DFT results

- PtSSc6Se (space group P-6): HSEsol cell volume V (Z = 1) 171.7 Å³, volume per atom 19.08 Å³
- AlFe2Rh2Ti2Zn (space group P-4m2): r²SCAN (remark: doubtful) volume of the conventional unit cell (8 atoms) 105.4 Å³, volume per atom 13.18 Å³
- GaLuO3 (space group R-3): r2SCAN+D4 volume of the unit cell (hexagonal axes) 342.9 Å³, number of formula units Z 6, volume per atom 11.43 Å³
- RhRu7 (space group Fm-3m): BEEF-vdW unit-cell volume (32 atoms) 447.5 Å³
- AuBiPb3S5 (space group Cm): rev-vdW-DF2 volume of the conventional unit cell 523.8 Å³, number of formula units Z 2
- O8SiSnZn4 (space group F-43m): r²SCAN cell volume V 595.1 Å³, number of formula units Z 4, volume per atom 10.63 Å³
- alpha-selenium dioxide: r2SCAN+rVV10 unit cell volume (24 atoms) 347.5 Å³
- barium yttrium oxide (space group Fd-3m): HSE unit-cell volume 980.0 Å³, number of formula units Z 8
- Rh6TiZr5 (space group C2/m): r²SCAN cell volume V 420.5 Å³, number of atoms in the cell 24
- FGeH6N (space group R3m): r2SCAN+D3(BJ)+SOC cell volume (hexagonal axes) 273.7 Å³, number of atoms in the cell 27, volume per atom 10.14 Å³
- BaSiC (space group P4/nmm): r2SCAN+rVV10 unit cell volume (Z = 2) 160.4 Å³, volume per atom 26.73 Å³
- HgPb4Te5 (space group I4/mmm): r²SCAN volume of the unit cell (20 atoms) 674.4 Å³, volume per atom 33.72 Å³
- F2Hf2NbO8V (space group Cm): MACE-MPA-0 (machine-learned potential) (remark: doubtful: it relaxed to a cell whose proportions differ from the given one's by over 8%) cell volume V 491.9 Å³, number of formula units Z 2, volume per atom 17.57 Å³
- elpasolite cesium silver bismuth chloride: PBE0 cell volume V (Z = 4) 1294 Å³, volume per atom 32.36 Å³
- Hf3CP2 (space group Immm): HSE cell volume 193.0 Å³, number of formula units Z 2
- AgNpO8Pb2 (space group C2/m): r²SCAN unit cell volume 345.1 Å³, number of atoms in the cell 24, volume per atom 14.38 Å³